| crystal | space group | method | remark | result |
|---|---|---|---|---|
| monoclinic Sr5CaAg4Zn2 | C2/m | r2SCAN | - | volume of the unit cell 689.5 Å³; number of formula units Z 2 |
| tetragonal Ti4CuBi2 | I4/mcm | MACE-MPA-0 (machine-learned potential) | - | volume of the unit cell (Z = 4) 540.1 Å³ |
| Ba2NiWO6 | Fm-3m | PBEsol | - | volume of the unit cell 513.9 Å³; number of atoms in the cell 40 |
| tetragonal iron(II) oxide (FeO) | P42/mmc | r2SCAN | not the ground state; doubtful | volume of the unit cell (Z = 2) 47.34 Å³; volume per atom 11.84 Å³ |
| rhombohedral Ga2B5N6P | R3m | r2SCAN | - | volume of the unit cell (hexagonal axes, Z = 3) 347.5 Å³ |
| K2PbSTe | P21/m | r2SCAN | - | volume of the unit cell (Z = 2) 391.9 Å³; volume per atom 39.19 Å³ |
| tetragonal In4AlSb5 | I-4 | LDA | - | volume of the unit cell 651.8 Å³; number of formula units Z 2 |
| cubic Heusler Mn3Ge | Fm-3m | PBE | doubtful | volume of the unit cell (Z = 4) 191.0 Å³; volume per atom 11.94 Å³ |